DFT results

Compound & Symmetry & Functional & Remark & Result \\
\hline
RhAl & P213 & PET-OMAD-S (machine-learned potential) & - & cell volume V 108.7 Å³; number of formula units Z 4 \\
gallium aluminum phosphide GaAl$_5$P$_6$ & Cm & PBEsol & - & cell volume V (24 atoms) 489.9 Å³ \\
zirconium cobalt copper arsenide Zr$_4$CoCuAs$_2$ & Pm & r²SCAN & - & cell volume V (Z = 1) 143.0 Å³ \\
Zn$_3$Se$_2$Te & F222 & PBEsol & - & cell volume V (Z = 4) 580.4 Å³ \\
CaCe$_2$PN$_5$ & I4/mcm & r²SCAN & - & cell volume V (Z = 4) 468.4 Å³ \\
copper mercury lead telluride Cu$_2$HgPbTe$_4$ & I$\bar{4}$2m & PET-MAD-S 1.6 (machine-learned potential) & - & cell volume V (Z = 2) 502.0 Å³ \\
Ge$_2$Sb$_2$Se$_5$ & Cm & SOGGA & - & cell volume V (Z = 2) 442.4 Å³ \\
LiMg$_2$SbP & Cmcm & rev-vdW-DF2 & - & cell volume V 453.2 Å³; number of atoms in the cell 20 \\
WB4 & Immm & PBEsol & - & cell volume V 84.53 Å³; number of atoms in the cell 10 \\
HfGeW2O10 & Pmm2 & PBEsol & - & cell volume V 175.7 Å³; number of formula units Z 1 \\
cadmium gallium tin arsenide CdGa$_2$SnAs$_4$ & I$\bar{4}$2m & r²SCAN & - & cell volume V (Z = 2) 407.0 Å³ \\
diamond-cubic Ge & Fd-3m & PBEsol & - & cell volume V (8 atoms) 182.8 Å³ \\
YCd intermetallic & Pm$\bar{3}$m & LDA & - & cell volume V (Z = 1) 48.06 Å³ \\
Rb$_2$SnGeSbBi & Cm & PET-OMat-S+D3(BJ) (machine-learned potential) & - & cell volume V 887.0 Å³; number of formula units Z 4; volume per atom 36.96 Å³ \\
PbSiS3 & R3c, rhombohedral & PET-OMAD-S (machine-learned potential) & - & cell volume V (hexagonal axes) 799.5 Å³; number of atoms in the cell 30 \\
Li$_2$BaAsP & I4mm & PET-OMat-S (machine-learned potential) & - & cell volume V (Z = 2) 215.0 Å³ \\
ordered Zr$_{0.25}$Ti$_{1.75}$O & P3m1 & PBEsol & - & cell volume V 148.9 Å³; number of atoms in the cell 12; volume per atom 12.41 Å³ \\
NiRhSnTe & P21/m & r²SCAN & - & cell volume V 147.4 Å³; number of atoms in the cell 8 \\
K4Zn4As2BiSb & I4mm & r²SCAN+SOC & - & cell volume V (Z = 2) 647.1 Å³ \\
Y$_3$Co$_2$Ga intermetallic & P4/mmm & r²SCAN & - & cell volume V 124.4 Å³; number of atoms in the cell 6 \\
Pt$_3$Hf$_3$Re$_8$Se$_{12}$S$_{16}$ & P$\bar{1}$ & vdW-DF-cx & - & cell volume V 879.5 Å³; number of formula units Z 1; volume per atom 20.94 Å³ \\
SrAu$_3$Al$_2$ intermetallic & P6/mmm & r²SCAN+SOC & - & cell volume V (6 atoms) 121.0 Å³ \\
C2MgN2Se2 & P21/c & r²SCAN+D3(BJ) & - & cell volume V (Z = 2) 270.6 Å³ \\
Sr$_3$Pd intermetallic & P6$_3$22 & PBEsol & - & cell volume V 328.2 Å³; number of formula units Z 2; volume per atom 41.03 Å³ \\
Ti$_2$Co$_7$ intermetallic & C2/m & r²SCAN & doubtful & cell volume V 215.8 Å³; number of atoms in the cell 18; volume per atom 11.99 Å³ \\
hafnium zirconium tin oxide HfZr$_2$SnO$_8$ & P$\bar{4}$2m & vdW-DF3-opt2 & - & cell volume V (Z = 1) 134.7 Å³; volume per atom 11.22 Å³ \\
Sn$_2$SbAuSe$_5$ & P3m1 & PET-OMAD-S (machine-learned potential) & - & cell volume V 215.9 Å³; number of atoms in the cell 9; volume per atom 23.99 Å³ \\
ScAgZn2 & Fm-3m & MS0 & - & cell volume V (16 atoms) 260.8 Å³ \\
La2CoIn8 & P4/mmm & SevenNet-l3i5 (machine-learned potential) & - & cell volume V 277.8 Å³; number of atoms in the cell 11; volume per atom 25.25 Å³ \\
TiPt & Cmcm & PBE & - & cell volume V 128.7 Å³; number of formula units Z 4; volume per atom 16.09 Å³ \\
ordered MnSe$_{0.5}$Te$_{0.5}$ & R3m & PET-OMat-S (machine-learned potential) & not the ground state & cell volume V (hexagonal axes) 346.9 Å³; number of atoms in the cell 12 \\
yttrium hafnium tantalum oxide YHfTaO$_6$ & Pc & HSE06 & - & cell volume V 433.1 Å³; number of formula units Z 4 \\